Computed values

When TiHg [P4/nmm] is calculated with PET-OMat-S (machine-learned potential), the volume of the conventional unit cell is 76.52 Å³ and the number of atoms in the cell is 4.
We ran DFT-HSE06 on Mg₂GeTa₂O₉ [R3c] and found that its volume of the conventional unit cell (hexagonal axes, Z = 6) is 865.2 Å³.
When Bi4As2Se3 [P-3m1] is calculated with PBEsol+D3(BJ), the volume of the conventional unit cell (Z = 1) is 234.0 Å³ and the volume per atom is 26.00 Å³.
We ran DFT-r2SCAN on ScCdInO4 [R3m] and found that its volume of the conventional unit cell (hexagonal axes) is 288.2 Å³ and its number of atoms in the cell is 21.
We ran DFT-PBEsol on Ti₂Ag [I4/mmm] and found that its volume of the conventional unit cell (Z = 2) is 99.21 Å³ and its volume per atom is 16.53 Å³.
When Na₂UTe₂O₁₀ [C2/m] is calculated with r2SCAN+rVV10, the volume of the conventional unit cell (Z = 2) is 407.4 Å³.
When BaCaYAsO6 [F-43m] is calculated with MACE-MPA-0 (machine-learned potential), the volume of the conventional unit cell (40 atoms) is 545.9 Å³.
We ran DFT-PBEsol on t-ZrO₂ and found that its volume of the conventional unit cell (6 atoms) is 66.12 Å³.
When ScPt₂Zn [P4/mmm] is calculated with rMS-RPBEl, the volume of the conventional unit cell (Z = 1) is 63.69 Å³.
When AgSi2As3 [Cmc21] is calculated with HSEsol, the volume of the conventional unit cell (Z = 4) is 520.6 Å³.
We ran r2SCAN+D3(BJ) on HgBr [I4/mmm] and found that its volume of the conventional unit cell is 243.1 Å³, its number of atoms in the cell is 8 and its volume per atom is 30.39 Å³.
We ran DFT-PBEsol on Co₇RhNi₂ [P3m1] and found that its volume of the conventional unit cell (Z = 1) is 108.0 Å³.